* Sr2RuTaO6 (space group P4/mmm, No. 123): r²SCAN volume of the unit cell 128.0 Å³, number of atoms in the cell 10, volume per atom 12.79 Å³
* ZnGeN2 (space group P3m1, No. 156): r²SCAN volume of the unit cell 46.12 Å³, number of formula units Z 1, volume per atom 11.53 Å³
* La5As2O10Br (space group C2/m, No. 12): r²SCAN volume of the unit cell 612.7 Å³, number of formula units Z 2
* chalcopyrite CdSnSb2: MACE-MPA-0 (machine-learned potential) volume of the unit cell (Z = 4) 574.3 Å³
* Bi2LaInO6 (space group R3): HSE06 volume of the unit cell (hexagonal axes) 484.6 Å³, number of formula units Z 3, volume per atom 16.15 Å³
* BiSb3S2Se4 (space group Pm, No. 6): r2SCAN+D3(BJ) volume of the unit cell (Z = 1) 269.5 Å³
* AgCu3Sn3 (space group I4mm, No. 107): HSE06 volume of the unit cell (14 atoms) 266.3 Å³
* gamma-Si3N4 (space group Fd-3m, No. 227): PET-MAD-S 1.6 (machine-learned potential) volume of the unit cell (56 atoms) 461.4 Å³, volume per atom 8.239 Å³